First-principles data

Formula, Space group, Functional, Result
ordered LaSb2O4Br0.5Cl0.5, #139, GGA-PBEsol, average volume per atom 17 A^3/atom
Ru3Ti3GeSi2, #189, r²SCAN+SOC, electronic density of states near the Fermi level (within about 0.2 eV) 0.535 states/eV per atom